Calculations on rhombohedral MnCo3Si4 [R3] with r2SCAN yield an intraband plasma frequency of 0.58 eV, a Fermi velocity v_F (rms) of 1.74 ×10⁵ m/s, a ρλ of 284 ×10⁻¹⁶ Ω m², a ħω_p,min of 0.34 eV, a largest principal plasma frequency of 0.88 eV and a resistivity–mean free path product along the best axis of 137 ×10⁻¹⁶ Ω m². Calculations on orthorhombic SrNi10P6 [Pnma] with r2SCAN yield an intraband plasma frequency of 1.56 eV, a Fermi velocity v_F (rms) of 1.50 ×10⁵ m/s, a ρλ of 33.4 ×10⁻¹⁶ Ω m², a ħω_p,min of 1.29 eV, a largest principal plasma frequency of 1.87 eV and a resistivity–mean free path product along the best axis of 25.6 ×10⁻¹⁶ Ω m². Calculations on monoclinic La4Co4Ga [C2/m] with r2SCAN yield an intraband plasma frequency of 1.68 eV, a Fermi velocity v_F (rms) of 1.77 ×10⁵ m/s, a ρλ of 33.9 ×10⁻¹⁶ Ω m², a ħω_p,min of 1.38 eV, a largest principal plasma frequency of 1.84 eV and a resistivity–mean free path product along the best axis of 29.9 ×10⁻¹⁶ Ω m². With r2SCAN, we obtain for orthorhombic MgInGa [Amm2] an intraband plasma frequency of 8.64 eV, a Fermi velocity v_F (rms) of 12.8 ×10⁵ m/s, a ρλ of 8.86 ×10⁻¹⁶ Ω m², a ħω_p,min of 8.40 eV, a largest principal plasma frequency of 8.98 eV and a resistivity–mean free path product along the best axis of 8.19 ×10⁻¹⁶ Ω m². Calculations on monoclinic Ba2Pd6InGe [C2/m] with r2SCAN yield an intraband plasma frequency of 2.97 eV, a Fermi velocity v_F (rms) of 4.54 ×10⁵ m/s, a ρλ of 27.7 ×10⁻¹⁶ Ω m², a ħω_p,min of 2.56 eV, a largest principal plasma frequency of 3.19 eV and a resistivity–mean free path product along the best axis of 24.3 ×10⁻¹⁶ Ω m². With r2SCAN, we obtain for orthorhombic KNiPu2S4 [Cmcm] an intraband plasma frequency of 1.14 eV, a Fermi velocity v_F (rms) of 1.88 ×10⁵ m/s, a ρλ of 73.4 ×10⁻¹⁶ Ω m², a ħω_p,min of 0.65 eV, a largest principal plasma frequency of 1.48 eV and a resistivity–mean free path product along the best axis of 44.3 ×10⁻¹⁶ Ω m². With r2SCAN, we obtain for cubic Sr2Ca6Au [Fm-3m] an intraband plasma frequency of 3.24 eV, a Fermi velocity v_F (rms) of 4.68 ×10⁵ m/s, a ρλ of 23.6 ×10⁻¹⁶ Ω m² and a current spin polarisation P of 6 %. Calculations on La2Al [Pnma] with r2SCAN yield an intraband plasma frequency of 2.09 eV, a Fermi velocity v_F (rms) of 2.68 ×10⁵ m/s, a ρλ of 31.9 ×10⁻¹⁶ Ω m², a ħω_p,min of 1.72 eV, a largest principal plasma frequency of 2.35 eV and a resistivity–mean free path product along the best axis of 26.0 ×10⁻¹⁶ Ω m². Calculations on hexagonal Y10RuAl3 [P6_3/mmc] with r2SCAN yield an intraband plasma frequency of 1.54 eV, a Fermi velocity v_F (rms) of 1.80 ×10⁵ m/s, a ρλ of 41.3 ×10⁻¹⁶ Ω m², a ħω_p,min of 1.33 eV, a largest principal plasma frequency of 1.64 eV and a resistivity–mean free path product along the best axis of 37.2 ×10⁻¹⁶ Ω m². Calculations on rhombohedral PtSiBi [R-3m] with r2SCAN+rVV10 yield an intraband plasma frequency of 6.06 eV, a Fermi velocity v_F (rms) of 9.90 ×10⁵ m/s, a ρλ of 13.7 ×10⁻¹⁶ Ω m², a ħω_p,min of 4.48 eV, a largest principal plasma frequency of 6.71 eV and a resistivity–mean free path product along the best axis of 11.1 ×10⁻¹⁶ Ω m². Calculations on tetragonal AgSn2GeAs4 [I-42m] with r2SCAN+rVV10 yield an intraband plasma frequency of 3.31 eV, a Fermi velocity v_F (rms) of 6.37 ×10⁵ m/s, a ρλ of 29.6 ×10⁻¹⁶ Ω m², a ħω_p,min of 2.83 eV, a largest principal plasma frequency of 3.52 eV and a resistivity–mean free path product along the best axis of 26.9 ×10⁻¹⁶ Ω m². Calculations on tetragonal IrPd2Al3 [P4/mmm] with r2SCAN yield an intraband plasma frequency of 5.99 eV, a Fermi velocity v_F (rms) of 8.92 ×10⁵ m/s, a ρλ of 12.7 ×10⁻¹⁶ Ω m², a ħω_p,min of 5.88 eV, a largest principal plasma frequency of 6.05 eV and a resistivity–mean free path product along the best axis of 11.9 ×10⁻¹⁶ Ω m². Calculations on La2Pt3InGa4 [P-4m2] with r2SCAN yield an intraband plasma frequency of 4.23 eV, a Fermi velocity v_F (rms) of 5.40 ×10⁵ m/s, a ρλ of 15.6 ×10⁻¹⁶ Ω m², a ħω_p,min of 2.57 eV, a largest principal plasma frequency of 4.85 eV and a resistivity–mean free path product along the best axis of 11.9 ×10⁻¹⁶ Ω m². Calculations on trigonal Sr2NiSn6 [P-3m1] with r2SCAN yield an intraband plasma frequency of 4.58 eV, a Fermi velocity v_F (rms) of 7.50 ×10⁵ m/s, a ρλ of 18.9 ×10⁻¹⁶ Ω m², a ħω_p,min of 4.05 eV, a largest principal plasma frequency of 4.83 eV and a resistivity–mean free path product along the best axis of 17.2 ×10⁻¹⁶ Ω m². Calculations on tetragonal NbAu3Zn2 [P4/mmm] with r2SCAN yield an intraband plasma frequency of 6.59 eV, a Fermi velocity v_F (rms) of 8.61 ×10⁵ m/s, a ρλ of 10.2 ×10⁻¹⁶ Ω m², a ħω_p,min of 5.03 eV, a largest principal plasma frequency of 7.24 eV and a resistivity–mean free path product along the best axis of 8.38 ×10⁻¹⁶ Ω m². Calculations on orthorhombic Ta3WMn4 [Pmmm] with r2SCAN yield an intraband plasma frequency of 4.25 eV, a Fermi velocity v_F (rms) of 5.59 ×10⁵ m/s, a ρλ of 15.5 ×10⁻¹⁶ Ω m², a ħω_p,min of 3.63 eV, a largest principal plasma frequency of 4.60 eV and a resistivity–mean free path product along the best axis of 13.2 ×10⁻¹⁶ Ω m².